First-principles data

| Crystal | Space group | Case | Method | Remark | Result |
|---|---|---|---|---|---|
| fluorite-type Sn2Pt | Fm-3m, no. 225 | Sn-site Sc, site fraction 1/16 | GGA-PBEsol | doubtful | substitutional energy -1.74 eV |
| ordered SnS0.5Se0.5Te | P3m1, no. 156 | - | HSE06+D3(BJ) | - | computed E_g 0.00 eV |
| K4Na2Si6O15 | C2/c | - | r²SCAN | - | n(K 3p) per atom summed over filled states 6.0; centroid of the occupied K 3p PDOS (E_VBM = 0) -11.34 eV; n(Si 3p) per atom summed over filled states 0.9; centroid of the occupied Si 3p PDOS (E_VBM = 0) -4.41 eV; n(O 2p) per atom summed over filled states 5.2; centroid of the occupied O 2p PDOS (E_VBM = 0) -2.46 eV |
| WSc2O6 | P321, no. 150 | - | r²SCAN | - | shortest W–O bond length 1.91 Å; shortest Sc–O bond length 2.06 Å |
| CuCo3P4O16 | Pm, no. 6 | temp. 600 K | r2SCAN+U | - | median mean free path of heat-carrying phonons 7.5 nm; κ-weighted median phonon speed 3.1 km s⁻¹; median relaxation time of heat-carrying phonons 2.0 ps |
| Pb3SSeTe | P3m1, no. 156 | - | WC | doubtful | hole conductivity effective mass (directional harmonic mean) 0.116 m0 |
| BiCs4SbCl12 | I41/amd, no. 141 | temp. 300 K | r2SCAN+rVV10 | - | median mean free path of heat-carrying phonons 11 nm; κ-weighted median phonon speed 1.3 km s⁻¹; median relaxation time of heat-carrying phonons 7.3 ps |
| Zn2Ag4MgCa | R-3m, no. 166 | - | r²SCAN | - | interband imaginary permittivity ε″ at 3 eV 8.0; interband imaginary permittivity ε″ at 5 eV 3.6 |
| W3Sn2Cs2O12 | P213, no. 198 | - | HSE | - | computed E_g 4.72 eV |
| Hg2SrO2Cl2 | P21/c, no. 14 | Hg on the Sr site, reservoirs: phases into which the host would decompose | r2SCAN with HSE06 band edges | - | defect formation energy at the valence band maximum (q = -1) 4.31 eV; defect formation energy at the valence band maximum (q = -2) 7.78 eV |
| In4Ni2MgCa | Amm2, no. 38 | - | r²SCAN | - | formation enthalpy -0.31 eV/atom |
| Pd2SrGe2 | I4/mmm, no. 139 | - | r²SCAN | - | bulk elastic modulus 84 GPa |
| AgCu3YMg | R3m, no. 160 | - | HSE12s | - | volume per atom 17.3 Å3/atom |
| BiSb3P4Se4 | P1, no. 1 | - | r2SCAN+D3(BJ) | doubtful | static dielectric constant ε_0 13.1 |
| beta-trisilicon tetranitride | - | complex of Si on the N site and Si on the N site | HSE | Si_N–Si_N(-4) may not be converged; some electrons of Si_N–Si_N(-4) may be the host's own; shallow levels aren't counted | min. stable charge state -4 e |
| AuAgCs2Cl6 | Fm-3m, no. 225 | - | HSE | - | computed E_g 0.00 eV |
| InCdAgSe3 | Cm, no. 8 | - | r2SCAN+rVV10 | - | ⟨ω_ph⟩ 122 1/cm; first-moment Debye temperature 234 K; width of the widest forbidden frequency range between phonon bands 24 1/cm; vibrational zero-point energy 22.7 meV atom⁻¹; specific heat at constant volume at 298 K 0.252 kJ/(kg K) |
| Co2HfSi2 | I4/mmm, no. 139 | - | r²SCAN | - | Hf phonon band center 105 1/cm; Co phonon band center 256 1/cm; Si phonon band center 384 1/cm |
| GaCuSiSe4 | I-4, no. 82 | - | r²SCAN | - | κ_L along a at 300 K (BTE, r2SCAN) 6.40 W/m·K; b-axis lattice thermal conductivity at 300 K from the Boltzmann transport equation with r2SCAN 6.40 W/m·K; c-axis lattice thermal conductivity at 300 K from the Boltzmann transport equation with r2SCAN 8.98 W/m·K; phonon mean free path at 50% cumulative lattice thermal conductivity at 300 K (BTE, r2SCAN) 125.2 nm; average lattice thermal conductivity κ_L at 300 K without isotope scattering (Boltzmann transport equation, r2SCAN) 7.39 W/m·K; four-phonon (4ph) share of scattering among the phonons responsible for heat transport at 300 K from the Peierls–Boltzmann equation in r2SCAN 10.0 % |
| a-C86Si14 (mass density 2.737 g cm⁻³) | - | - | r2SCAN+rVV10 | a learned potential made the glass | modulus of elasticity 317.655 GPa; average CN 3.410; average bond length d_avg 1.600 Å; per-atom formation energy 0.563 eV/atom; hydrostatic pressure P 7.531 GPa |
| VTi6Te2 | P-62m, no. 189 | - | r²SCAN | - | average atomic basin volume of titanium from Bader analysis 13.5 Å³; average atomic basin volume of vanadium from Bader analysis 22.2 Å³; average atomic basin volume of tellurium from Bader analysis 29.2 Å³ |
| Ag3ClF4 | Cc | - | r²SCAN | - | principal EFG component V_zz at the Cl site -8.44 ×10²¹ V/m²; EFG asymmetry parameter η at the Cl site 0.55; Cl NQCC (absolute value) 16.7 MHz; highest zero-field quadrupole resonance frequency of the Cl nuclei 8.75 MHz |
| La4SiO8 | Pnma, no. 62 | - | HSE | - | computed smallest direct gap 5.70 eV; computed band gap in the presence of spin-orbit coupling 5.70 eV |
| SnAlPt | F-43m, no. 216 | - | r²SCAN | - | shear modulus G 38.0 GPa; modulus of elasticity 104 GPa; Poisson ratio 0.37; volumetric mass density 9.65 g/cm³; incompressibility K 133 GPa; universal anisotropy index A^U 0.05 |
| CdCl2·2H2O | C2/m, no. 12 | - | r2SCAN+rVV10 | - | electron density-of-states effective mass 0.40 m0; effective density of states in the conduction band at 300 K 6.4e+18 per cm³; gap to the next-higher conduction band 2.82 eV; hole effective mass 1.8 m0; m*_DOS,h 4.6 m0; effective density of states for holes at T = 300 K 2.5e+20 per cm³ |
| SnN2F4 | P-1 | - | r2SCAN+rVV10 | - | C11 133 GPa; C12 20.5 GPa; C13 3.9 GPa; C22 23.0 GPa; C23 3.6 GPa; C33 17.7 GPa |
| BaPd4SnAs2 | P4/mmm | - | r²SCAN | - | formation enthalpy -0.65 eV/atom |
| Ga2Mg2Se3S2 | P-3m1, no. 164 | temp. 600 K | r2SCAN+rVV10 | - | cubic anharmonicity of the forces at classical thermal amplitudes as a percentage of the harmonic term 28; four-phonon scattering as a percentage of all scattering of heat-carrying phonons 12; Wigner coherence term as a percentage of total κ_L 5 |
| Na2ScH5 | P4/mmm | - | r2SCAN0 | - | computed smallest direct gap 3.774 eV |
| GaLu5S9 | P-1, no. 2 | Lu on the Ga site | r2SCAN with HSE06 band edges | - | unpaired electron count at charge +1 1; unpaired electron count at charge 0 0.00 |
| β-Al2Ca3N4 | - | neutral vacancy on the Al sublattice, Al-rich growth conditions | r²SCAN | - | unrelaxed defect formation energy 8.57 eV; change in total magnetization 3 μ_B |
| Sn2GaInSr3 | Imm2, no. 44 | - | r²SCAN | - | Ga NQCC (absolute value) 9.84 MHz; highest zero-field quadrupole resonance frequency of the Ga nuclei 4.93 MHz |